Calculated properties

With r2SCAN+rVV10, we obtain for KMnAs [P4/nmm] a formation energy of -0.69 eV/atom.

Calculations on CsRb3Pt2Sb4 [Amm2] with r2SCAN yield a formation energy of -0.60 eV/atom.

With r2SCAN+rVV10, we obtain for triclinic C₉H₁₂N₂O₃ [P1̄, #2] a formation energy of -0.33 eV/atom.

With r2SCAN, we obtain for tetragonal TaNb₁₄In [P4/mmm, #123] a formation energy of -0.02 eV/atom.

With r2SCAN, we obtain for tetragonal Sr₂Pd₅Cu₂Sb [P4/mbm, #127] a formation energy of -0.53 eV/atom.

With r2SCAN, we obtain for rhombohedral Sc₃Fe₂Co₇ [R3̄m, #166] a formation energy of -0.22 eV/atom.

Calculations on trigonal In₂Se [P3̄m1, #164] with optB86b-vdW yield a formation energy of -0.32 eV/atom.

Calculations on monoclinic Sn₄PbSe₅S [C2/m, #12] with HSE06 (remark: doubtful: it includes the strain energy of another functional's geometry) yield a formation energy of -0.37 eV/atom.

With r2SCAN+rVV10, we obtain for a chemically disordered alloy of ZnGe₀.₁₂₅Sn₀.₈₇₅As₂ [I4̄2d, #122] a formation energy of -0.24 eV/atom.

With MS2, we obtain for hexagonal Ni₂Te [P6₃/mmc, #194] (remark: doubtful: it includes the strain energy of another functional's geometry) a formation energy of -0.01 eV/atom.

Calculations on trigonal ScGa₂RhO₆ [P3̄m1, #164] with r2SCAN yield a formation energy of -2.21 eV/atom.

Calculations on MgIn4GaO8 [R3m] with MACE-MPA-0 (machine-learned potential) yield a formation energy of -1.85 eV/atom.

With PET-MAD-S 1.6 (machine-learned potential), we obtain for Rb2NaMgF6 [Fm-3m] a formation energy of -2.97 eV/atom.

With r2SCAN, we obtain for trigonal CaPd₃Cu₈ [P3m1, #156] a formation energy of -0.12 eV/atom.

Calculations on Mo4InB2P [P-6m2] with BEEF-vdW yield a formation energy of -0.29 eV/atom.

With r2SCAN, we obtain for hexagonal BaMgGa₄ [P6/mmm, #191] a formation energy of -0.38 eV/atom.

With PBEsol, we obtain for monoclinic Li₂HgSiS₃Se [Cm, #8] a formation energy of -0.83 eV/atom.

With r2SCAN, we obtain for YVO4 [P4/nbm] a formation energy of -3.22 eV/atom.

Calculations on PbSeO3 [P21/m] with r2SCAN+rVV10 yield a formation energy of -1.16 eV/atom. In experiments on it, the formation enthalpy is -537.6 kJ/mol (monoclinic, 298 K).

With r2SCAN, we obtain for trigonal Sr₄Rh₂TiO₉ [P321, #150] a formation energy of -2.56 eV/atom.

With r2SCAN, we obtain for tetragonal TiSiSe [P4/nmm, #129] a formation energy of -0.94 eV/atom.

Calculations on rhombohedral Dy₆IO₁₂ [R3̄, #148] with r2SCAN yield a formation energy of -3.20 eV/atom.

Calculations on PdCu2Al [F-43m] with vdW-DF-cx (remark: doubtful: it includes the strain energy of another functional's geometry) yield a formation energy of -0.36 eV/atom.

Calculations on MoB3 [R-3m] with HSE06 yield a formation energy of -0.34 eV/atom.